Simulation summary

Within r2SCAN meta-GGA, Cd at the Cu position in YCu2Zn3 in P6/mmm (1 in 12) is found to have a density of states N(E) averaged over approximately E_F ± 0.4 eV of 0.421 states/eV per atom.